At the DFT-PBEsol level, NaY2Hf4C2N5 in R-3m shows a formation energy per atom of -1.42 eV atom⁻¹.